We ran DFT-r2SCAN on AlSb(110) covered by Na and found that its interfacial energy is -1.20 J m-2.

When a SnSe/SnSe₂ heterobilayer is calculated with r2SCAN+rVV10 (remark: unreliable, as it has next to no gap), the areal binding energy is 18.90 meV/Å^2, the d_interlayer is 3.27 Å and the interface dipole is -0.511 eV.

When Ag₄Au₃Ge [Immm] is calculated with DFT-r2SCAN, the real part of the relative permittivity at 633 nm is -17 and the absorptive part ε_2 of the complex permittivity for 633 nm light is 14.

We ran MVS on the CaIrPtSi₂(100) surface [P4/nmm] (4.1 Å film) and found that its N(E) within ~0.2 eV of E_F is 0.255 states/eV per atom.